DFT results

Fe2PdAl3 in P-3m1 by r2SCAN+rVV10 -> unit-cell volume 73.23 Å³, number of formula units Z 1
NHS2F6 in Imm2 by rev-vdW-DF2 -> cell volume (20 atoms) 311.0 Å³
monoclinic HgCd₄TeSSe₃ in Pm by DFT (PBEsol) -> conventional cell volume 575.3 Å³, number of atoms in the cell 20
cubic BaKSb in F4̄3m by r2SCAN+rVV10 -> unit cell volume 550.3 Å³, number of formula units Z 4, volume per atom 45.86 Å³